{"formula": "Fe3CoPtNi", "sg": "P4mm", "xc": "PBEsol", "unit-cell volume (6 atoms) [Å³]": 71.10}
{"formula": "Co2Ru4Ni6Cu3", "sg": "C2/m", "xc": "HSE06", "remark": "doubtful", "unit-cell volume (30 atoms) [Å³]": 368.3}
{"formula": "Rh3PtZn4", "sg": "R-3m", "xc": "r2SCAN", "cell volume (hexagonal axes, Z = 3) [Å³]": 323.0, "volume per atom [Å³]": 13.46}
{"formula": "MnFe2Co3", "sg": "Pmmm", "xc": "PBEsol", "remark": "doubtful", "conventional cell volume (6 atoms) [Å³]": 62.25}
{"formula": "Zn3VSiN5", "sg": "P1", "xc": "r2SCAN", "conventional cell volume [Å³]": 109.7, "number of atoms in the cell": 10, "volume per atom [Å³]": 10.97}
{"formula": "HfZrCN", "sg": "P4/mmm", "xc": "r2SCAN", "unit cell volume (4 atoms) [Å³]": 49.00}
{"formula": "NaLiCrO4", "sg": "I-4", "xc": "PET-OMat-S (machine-learned potential)", "unit-cell volume [Å³]": 215.9, "number of atoms in the cell": 14}
{"formula": "CuZn2Ga", "sg": "Pmm2", "xc": "optB88-vdW", "unit cell volume [Å³]": 58.61, "number of atoms in the cell": 4}
{"formula": "Ga2SbSe", "sg": "R-3m", "xc": "r2SCAN", "unit cell volume (hexagonal axes, 12 atoms) [Å³]": 265.1}
{"formula": "TaNbCSi", "sg": "R3m", "xc": "r2SCAN", "unit cell volume (hexagonal axes, 12 atoms) [Å³]": 169.6}
{"formula": "1T-titanium(IV) sulfide", "xc": "rev-vdW-DF2", "cell volume V (3 atoms) [Å³]": 55.97}
{"formula": "CdZn3Se2Te2", "sg": "P3m1", "xc": "r2SCAN", "volume of the conventional unit cell [Å³]": 215.6, "number of atoms in the cell": 8}
{"formula": "YGaF6", "sg": "R-3", "xc": "r²SCAN+rVV10", "unit cell volume (hexagonal axes, 24 atoms) [Å³]": 327.4}
{"formula": "ZrGe2SiO8", "sg": "Cmm2", "xc": "PET-OMAD-S (machine-learned potential)", "unit-cell volume (Z = 2) [Å³]": 236.3}
{"formula": "lithium scandate", "sg": "R-3m", "xc": "PBEsol", "cell volume (hexagonal axes, 12 atoms) [Å³]": 120.4}
{"formula": "NiAg2Cu5", "sg": "Cm", "xc": "r2SCAN", "volume of the conventional unit cell [Å³]": 206.4, "number of formula units Z": 2}
{"formula": "In4B4P2Sb5As", "sg": "Fmm2", "xc": "PET-OMAD-S (machine-learned potential)", "unit cell volume (Z = 4) [Å³]": 1445}
{"formula": "HgZnS2", "sg": "P3m1", "xc": "r2SCAN", "volume of the conventional unit cell [Å³]": 90.40, "number of formula units Z": 1}
{"formula": "LaPtGe", "sg": "I41md", "xc": "PBEsol", "unit cell volume [Å³]": 269.0, "number of atoms in the cell": 12}
{"formula": "CoNb4SiTe4", "sg": "Ibam", "xc": "r²SCAN+rVV10", "unit cell volume [Å³]": 933.2, "number of formula units Z": 4, "volume per atom [Å³]": 23.33}
{"formula": "Na2SnSe3", "sg": "Cc", "xc": "r²SCAN+rVV10", "cell volume (Z = 4) [Å³]": 719.3, "volume per atom [Å³]": 29.97}
{"formula": "SmV2Ga2Al8", "sg": "Cmcm", "xc": "PBE", "unit-cell volume [Å³]": 899.6, "number of formula units Z": 4}
{"formula": "Hf4TaSe5Te5", "sg": "P3m1", "xc": "rev-vdW-DF2", "unit cell volume (Z = 1) [Å³]": 401.2, "volume per atom [Å³]": 26.75}
{"formula": "BaMoS3", "sg": "P63/mmc", "xc": "PET-OMat-S (machine-learned potential)", "volume of the conventional unit cell [Å³]": 233.4, "number of formula units Z": 2}
{"formula": "Pd2InSb", "sg": "P21/c", "xc": "PET-MAD-S 1.6 (machine-learned potential)", "cell volume [Å³]": 314.0, "number of formula units Z": 4, "volume per atom [Å³]": 19.63}
{"formula": "aluminum oxide", "sg": "P2/m", "xc": "r2SCAN", "volume of the conventional unit cell [Å³]": 162.0, "number of formula units Z": 3, "volume per atom [Å³]": 10.80}
{"formula": "MgCd3Se4", "sg": "I-42m", "xc": "HSE06", "volume of the unit cell [Å³]": 452.0, "number of formula units Z": 2}
{"formula": "HgZnTe2", "sg": "P-4m2", "xc": "PBE+D4", "volume of the unit cell (4 atoms) [Å³]": 127.7}
{"formula": "Ni3Al2ZnGa", "sg": "C2/m", "xc": "r2SCAN", "cell volume V (Z = 2) [Å³]": 182.9}
{"formula": "ZrS", "sg": "P4/nmm", "xc": "r²SCAN+rVV10", "cell volume (Z = 2) [Å³]": 71.28, "volume per atom [Å³]": 17.82}
{"formula": "In5P3AsSb", "sg": "R3m", "xc": "PET-OMAD-S (machine-learned potential)", "unit cell volume (hexagonal axes, 30 atoms) [Å³]": 829.0}
{"formula": "Li2SrAl4", "sg": "R-3m", "xc": "r2SCAN", "cell volume (hexagonal axes, Z = 3) [Å³]": 451.3}